DFT results

Q: What does r2SCAN+rVV10 give for monoclinic K₂Pr₄O₂Cl₉ (No. 11)?
A: The quadrupole coupling size (O) is 0.718 MHz and the highest NQR line (O) is 0.205 MHz.

Q: What does r2SCAN+U give for tetragonal NiAlCrO₄ (No. 91)?
A: The energy above hull is 0.0 meV/atom and the density is 4.92 g/cm³.

Task: estimate the HSE result for BaMnPuO6 (P-31c).
Answer: calculated band gap 2.62 eV

Q: What does r2SCAN+U+rVV10 give for monoclinic Tl₂CoI₄ (No. 11)?
A: The nearest neighbours (Co–I) is 2.60 Å and the nearest neighbours (Tl–I) is 3.42 Å.

Task: estimate the r2SCAN+rVV10 result for a pyrite-type PdAs₂ (111)/fcc Cu (111) stack.
Answer: work of separation 2.42 J/m², shortest distance across 2.33 Å and contact potential -0.01 eV

Q: What does r2SCAN+rVV10 with HSE06 band edges give for cubic K₂Se (111) on top of rhombohedral Al₂O₃ (0001)?
A: The valence offset (film less substrate) is 1.60 eV and the conduction offset (film less substrate) is -3.63 eV.

Task: estimate the r²SCAN result for a film of Ir₂Si on GaN (0001).
Answer: interface energy 1.42 J/m²

Q: What does r2SCAN+rVV10 give for orthorhombic Au₃Bi₂Sb (No. 63)?
A: The field gradient Vzz (Bi) is 5.85 ×10²¹ V/m², the field gradient's asymmetry (Bi) is 0.77, the quadrupole coupling size (Bi) is 59.7 MHz, the highest NQR line (Bi) is 9.46 MHz, the field gradient Vzz (Sb) is -4.03 ×10²¹ V/m² and the field gradient's asymmetry (Sb) is 0.38.

Q: What does r²SCAN give for Na3U2VSe6 (C2/m)?
A: The energy above hull is 12 meV/atom, the cohesive energy is 4.32 eV/atom, the density is 5.90 g/cm³ and the formation energy with spin-orbit coupling is -1.479 eV/atom.

Task: estimate the HSE result for monoclinic Cs₂CrRhS₄ (No. 15).
Answer: sizes of the largest moments within atomic spheres (Cr) 1.43 μB, sizes of the largest moments within atomic spheres (Rh) 0.98 μB and sizes of the largest moments within atomic spheres (S) 0.11 μB

Q: What does r²SCAN give for Li2PbNpS4 (P2/m)?
A: The electron mass (along b) is 3.2 m_e.

Task: estimate the r2SCAN+rVV10 result for monoclinic C₁₄H₁₄O₂S₂ (No. 15).
Answer: distance to the next valence band 0.00 eV